Simulation summary

According to DFT (LDA), CdIrF6 (R-3) has a conventional cell volume (hexagonal axes) of 288.8 Å³ and a number of formula units Z of 3.

At the DFT-r2SCAN level, BaCuN4Pu2 (Cmcm) shows a conventional cell volume of 486.7 Å³ and a number of formula units Z of 4.

According to DFT-PBE, GeO8SiZr2 (I-4) has a conventional cell volume of 250.1 Å³ and a number of formula units Z of 2.

According to DFT-r2SCAN, HfMgO7Si2 (Imma) has a conventional cell volume of 397.8 Å³ and a number of formula units Z of 4.

At the PBE0 level, eitelite C2MgNa2O6 shows a conventional cell volume (hexagonal axes) of 346.8 Å³, a number of formula units Z of 3 and a volume per atom of 10.51 Å³.

According to DFT-PBE, NbMoN2 (P63/mmc) has a conventional cell volume (8 atoms) of 84.08 Å³ and a volume per atom of 10.51 Å³.

At the DFT-r2SCAN level, ordered GaSb0.25As0.75 (P-43m) shows a conventional cell volume of 194.4 Å³, a number of atoms in the cell of 8 and a volume per atom of 24.30 Å³.

According to DFT-HSE06, F6PbV (R-3m) has a conventional cell volume (hexagonal axes) of 319.6 Å³, a number of atoms in the cell of 24 and a volume per atom of 13.32 Å³.

At the PBE+U level, EuFe6Sn6 (Cmcm) shows a conventional cell volume of 928.2 Å³ and a number of atoms in the cell of 52.

According to PBE0, Eu3S9Sb4 (Pnma) has a conventional cell volume (64 atoms) of 1599 Å³.

At the DFT-r2SCAN level, Tl3Cu2CdF9 (P-3m1) shows a conventional cell volume (15 atoms) of 220.2 Å³.

At the rVV10 level, AsBiS6Sb2 (Cm) shows a conventional cell volume (20 atoms) of 506.2 Å³.

According to PET-OMat-S (machine-learned potential), TiMoAs2 (Pmc21) has a conventional cell volume (Z = 2) of 134.7 Å³.

According to revPBE+D3, ice VIII (H2O) has a conventional cell volume of 136.2 Å³ and a number of formula units Z of 8.

According to revTPSS, Pt3SiY (P4mm) has a conventional cell volume (Z = 1) of 86.95 Å³.

According to DFT-r2SCAN, Ni12TiV3 (P4/mmm) has a conventional cell volume of 176.0 Å³ and a number of atoms in the cell of 16.